Y2Rh3AuZn2 in P4/mmm, (112) surface by r²SCAN+rVV10 => surface formation energy 1.46 J/m2
(012) BiTiNbO6 surface in P1 by r²SCAN+rVV10 => surface formation energy 1.01 J/m2
(001) ReCr2O6 surface in P42/mnm, 9.0 Å film by r²SCAN+rVV10 (remark: doubtful: it includes the strain energy of another functional's geometry) => surface formation energy 2.06 J/m2
(10-11) InGaO2 surface in R-3m, top layer a half layer of In, then O by DFT-r2SCAN => surface formation energy 1.22 J/m2